Computed values

Within self-consistent phonons (a learned potential corrected by r2SCAN, on DFT's structure as the potential relaxed it when warm), rhombohedral ScCuTe₂ in No. 160 (temperature: 300) is found to have a lowest static mode wavenumber in the superlattice at 300 K from SCPH using an r2SCAN-corrected machine-learned force field of 30 cm-1, a static frequency of the softest cell-doubling mode at 300 K (SCPH, r2SCAN-corrected potential) of 30 cm-1, a static frequency of the lowest-lying zone-centre optic mode at 300 K by SCPH with an interatomic potential corrected to the r2SCAN level of 64 cm-1, a lowest optical ω_static(Γ), if polar (SCPH, 300 K, r2SCAN-corrected MLP) of 64 cm-1, a SCPH anharmonicity parameter σ at T = 300 K with an interatomic potential corrected to the r2SCAN level of 0.27 and a SCPH atomic volume at 300 K using an r2SCAN-corrected potential of 26.71 Å³ per atom. monoclinic ordered W₀.₅Mo₀.₅O₃ in No. 7 (temperature: 300) was studied in self-consistent phonons (a learned potential corrected by r2SCAN+rVV10, on DFT's structure as the potential relaxed it when warm), where its lowest static mode wavenumber in the superlattice at 300 K from SCPH using an r2SCAN-corrected machine-learned force field equals 56 cm-1, its static frequency of the softest cell-doubling mode at 300 K (SCPH, r2SCAN-corrected potential) equals 56 cm-1, its static frequency of the lowest-lying zone-centre optic mode at 300 K by SCPH with an interatomic potential corrected to the r2SCAN level equals 67 cm-1, its lowest optical ω_static(Γ), if polar (SCPH, 300 K, r2SCAN-corrected MLP) equals 67 cm-1, its SCPH anharmonicity parameter σ at T = 300 K with an interatomic potential corrected to the r2SCAN level equals 0.21 and its SCPH atomic volume at 300 K using an r2SCAN-corrected potential equals 13.06 Å³ per atom. Within self-consistent phonons (a learned potential corrected by r2SCAN, on DFT's structure as the potential relaxed it when warm), orthorhombic ScCuBaS₃ in No. 63 (temperature: 300) is found to have a lowest static mode wavenumber in the superlattice at 300 K from SCPH using an r2SCAN-corrected machine-learned force field of 40 cm-1, a static frequency of the softest cell-doubling mode at 300 K (SCPH, r2SCAN-corrected potential) of 40 cm-1, a static frequency of the lowest-lying zone-centre optic mode at 300 K by SCPH with an interatomic potential corrected to the r2SCAN level of 63 cm-1, a SCPH anharmonicity parameter σ at T = 300 K with an interatomic potential corrected to the r2SCAN level of 0.26, a SCPH atomic volume at 300 K using an r2SCAN-corrected potential of 21.70 Å³ per atom and a vibrational contribution to the free energy at 300 K by SCPH with an interatomic potential corrected to the r2SCAN level of -15.4 meV/atom. LaGaGe in P3m1 (temperature: 300) was studied in self-consistent phonons (a learned potential corrected by r2SCAN, on DFT's structure as the potential relaxed it when warm), where its lowest static mode wavenumber in the superlattice at 300 K from SCPH using an r2SCAN-corrected machine-learned force field equals 41 cm-1, its static frequency of the softest cell-doubling mode at 300 K (SCPH, r2SCAN-corrected potential) equals 72 cm-1, its static frequency of the lowest-lying zone-centre optic mode at 300 K by SCPH with an interatomic potential corrected to the r2SCAN level equals 121 cm-1, its lattice anharmonicity σ for thermal plus zero-point displacements at 300 K by SCPH with an r2SCAN-corrected machine-learning force field equals 0.19, its SCPH atomic volume at 300 K using an r2SCAN-corrected potential equals 24.00 Å³ per atom and its vibrational contribution to the free energy at 300 K by SCPH with an interatomic potential corrected to the r2SCAN level equals -37.1 meV/atom.